PBEsol predicts that TiPtNi2 (space group P4/mmm) has a Debye temperature ΘD from the average sound velocity of 454.1 K.
optPBE-vdW gives Cu2B2STe3 (space group C2) a Debye temperature ΘD from the average sound velocity of 318.5 K.